Simulation summary

| crystal | space group | functional | result | expt. |
|---|---|---|---|---|
| Nb3Ta3Ti | No. 11 | DFT-r2SCAN | ε1 at 633 nm -3.8; imaginary part of the relative permittivity at 633 nm 10 | - |
| InRbS2 | No. 15 | r2SCAN+rVV10 | density-of-states mass of conduction electrons 0.31 mₑ; Nc at room temperature 4.2e+18 per cm³; energy difference between the first and second conduction bands 0.58 eV; hole effective mass mh* 2.2 mₑ; DOS effective mass m*_DOS (holes) 6.9 mₑ; NV (300 K) 4.6e+20 per cm³ | - |
| CaO | Pm-3m | GW (G0W0 from r2SCAN) | calculated band gap 5.47 eV | CaO (Fm-3m): band gap = 7.03 eV |
| VSbO4 | No. 109 | r2SCAN with spin–orbit coupling | magnetic polarization J (spin only) 0.35 T | - |